r2SCAN+rVV10 run on rhombohedral La2GeAt2 (R-3m, no. 166) finished: energy separation between the two highest valence bands = 0.00 eV
DFT (r2SCAN) run on tetragonal AgCu2AsS4 (I-42m, no. 121), at a temperature of 300 K finished: median mean free path of heat-carrying phonons = 17 nm, median group velocity of heat-carrying phonons = 1.8 km/s, median relaxation time τ of the heat carriers = 9.1 ps
DFT (r2SCAN) run on tetragonal lanthanum iron ruthenium silicide (La2FeRuSi2) (P-4m2, no. 115) finished: Neel temperature = 76 K
DFT (r2SCAN) run on hexagonal scandium germanide (Sc5Ge3) (P63/mcm, no. 193) finished: modulus of rigidity (G) = 72.7 GPa, modulus of elasticity in tension = 172 GPa, Poisson's ratio σ = 0.18, density ρ = 4.57 g/cm^3, inverse volume compressibility = 89.2 GPa, universal elastic anisotropy index = 0.09
r2SCAN+rVV10 run on anorpiment (diarsenic trisulfide), (001) slab finished: E_vac − E_VBM = 5.79 eV
DFT (r2SCAN) run on rhombohedral intermetallic Co2AuSn4 (R-3m, no. 166) finished: reflectance at 450 nm = 54 %, reflectance at 550 nm = 53 %, reflectance at 633 nm = 52 %, reflectance at 650 nm = 52 %
hybrid DFT (HSE06) run on rhombohedral CuGeAsTe (R3m, no. 160) finished: density ρ = 5.71 g/cm^3, decomposition energy (negative if stable) = 57 meV per atom
hybrid DFT (HSE06) run on monoclinic LaCN2F (P21/m, no. 11), (110) slab, 12.6 Å thick layer finished: CBM depth below vacuum = 1.84 eV
DFT (r2SCAN) run on holmium digermanate pyrogermanate (remark: 4f levels left out) finished: calculated minimum direct band gap = 4.64 eV
r2SCAN+U run on triclinic magnesium iron vanadium oxide (Mg2FeV3O11) (P-1, no. 2) finished: energy offset ΔE to the next same-spin valence band = 0.01 eV
r2SCAN shifted to the HSE06 gap+SOC run on CaBiS2F (P4/nmm) finished: calculated energy difference ΔE (absorption onset minus band gap) = 0.00 eV, photovoltaic efficiency limit of a 0.5 μm film from direct optical transitions = 17.8 %
DFT (r2SCAN) run on orthorhombic intermetallic Pt5Ni3 (Cmmm, no. 65) finished: DOS within ~0.2 eV of EF = 1.203 states/eV per atom, spin polarisation of the electronic states near the Fermi level = -51.57 %, largest on-site spin moment = 1.011 μB
r2SCAN+rVV10 run on monoclinic BeRh2SiS6 (P21/c, no. 14), spin-paired calculation finished: density ρ = 4.20 g/cm^3, crystal binding energy relative to isolated atoms = 4.58 eV/atom
HSE06+SOC run on orthorhombic lanthanum yttrium zirconium oxide (LaYZr2O7) (Imma, no. 74), electrons finished: Seebeck coefficient α for a doping density of 1e+18/cm³ at 600 K = -551 μV K⁻¹, Seebeck coefficient α for a doping density of 1e+19/cm³ at 600 K = -354 μV K⁻¹, Seebeck coefficient α for a doping density of 1e+20/cm³ at 600 K = -171 μV K⁻¹, Seebeck coefficient α for a doping density of 1e+21/cm³ at 600 K = -46 μV K⁻¹
DFT (r2SCAN) run on tetragonal intermetallic ScMgIr (I4mm, no. 107) finished: plasma frequency = 0.82 eV, root-mean-square Fermi velocity = 3.24 ×10⁵ m/s, electrical resistivity times electron MFP = 279 ×10⁻¹⁶ Ω m², minimum unscreened plasma frequency = 0.69 eV, largest principal plasma frequency = 1.03 eV, resistivity scaling figure of merit ρλ for the best axis = 199 ×10⁻¹⁶ Ω m²
DFT (r2SCAN) run on orthorhombic intermetallic YNi6Zn6 (Immm, no. 71) finished: elastic constant C11 = 230 GPa, elastic constant C12 = 91.1 GPa, elastic constant C13 = 95.2 GPa, elastic constant C22 = 273 GPa, elastic constant C23 = 72.5 GPa, elastic constant C33 = 254 GPa